DFT results

Compound; Space group; Theory; Result
Cu3MnFe2O6; P-1; PBE+U; unit-cell volume (12 atoms) 129.5 Å³
MgPt₅; Cmmm, #65; HSE06; "cell volume 180.8 Å³; number of formula units Z 2"